Simulation summary

| crystal | space group | theory | result |
|---|---|---|---|
| hexagonal Ni6Sb2P | P-62m | r2SCAN | NN Ni–P separation 2.25 Å; NN Ni–Sb separation 2.50 Å |
| AgAl(SeO3)2 | Pna21 | r2SCAN | NN Se–O separation 1.69 Å; NN Al–O separation 1.88 Å; NN Ag–O separation 2.41 Å |
| RbOs2O8 | P-1 | r²SCAN+rVV10 | NN Os–O separation 1.72 Å; NN Rb–O separation 2.88 Å |
| monoclinic Tl2ThBr6 | P21/c | r²SCAN+rVV10 | NN Th–Br separation 2.83 Å; NN Tl–Br separation 3.30 Å |
| KAlSb4 | Pnma | r²SCAN+rVV10 | NN Al–Sb separation 2.68 Å; closest Sb–Sb contact distance 2.85 Å; NN K–Sb separation 3.59 Å |
| tetragonal Na6CuCl8 | I4/mmm | r2SCAN | NN Cu–Cl separation 2.30 Å; NN Na–Cl separation 2.76 Å |
| NbWNi6 | Pmm2 | r2SCAN | closest Ni–Ni contact distance 2.45 Å; NN Nb–Ni separation 2.51 Å; NN W–Ni separation 2.51 Å |
| rhombohedral Mg3Cu2Zn7 | R-3m | r2SCAN | NN Cu–Zn separation 2.49 Å; closest Zn–Zn contact distance 2.52 Å; NN Mg–Cu separation 2.92 Å; NN Mg–Zn separation 2.97 Å |
| orthorhombic Ba2Sn2Bi | Cmmm | r²SCAN+rVV10 | closest Sn–Sn contact distance 2.87 Å; NN Sn–Bi separation 3.17 Å; NN Ba–Sn separation 3.60 Å |
| tetragonal Mg2Ni2Zn | P4/mbm | r2SCAN | closest Ni–Ni contact distance 2.30 Å; NN Ni–Zn separation 2.37 Å; NN Mg–Ni separation 2.62 Å |
| monoclinic HfNbNiSi2 | C2/m | r2SCAN | NN Ni–Si separation 2.24 Å; NN Nb–Si separation 2.62 Å; NN Hf–Si separation 2.72 Å |
| cubic TbHg | Pm-3m | r2SCAN | NN Tb–Hg separation 3.21 Å |
| VCoP | Pnma | r2SCAN | NN Co–P separation 2.20 Å; NN V–P separation 2.41 Å |
| LiCuGeS3 | P21/m | r²SCAN+rVV10 | NN Ge–S separation 2.17 Å; NN Cu–S separation 2.25 Å; NN Li–S separation 2.38 Å |
| monoclinic ScOsO4 | P21/c | r2SCAN | NN Os–O separation 1.93 Å; NN Sc–O separation 2.07 Å |
| orthorhombic Ag3Au2Ge | Imma | r2SCAN | NN Ag–Ge separation 2.49 Å; NN Au–Ge separation 2.69 Å; NN Ag–Au separation 2.85 Å |